{"formula": "C14H16N4S2Si", "sg": "P-1", "xc": "r2SCAN+rVV10 shifted to the HSE06 gap", "RI (long-wavelength limit)": 1.82, "electronic dielectric constant": 3.31, "refractive index n (λ = 589 nm)": 1.87, "static electronic birefringence": 0.130, "birefringence at 589 nm": 0.156, "Vd": 20}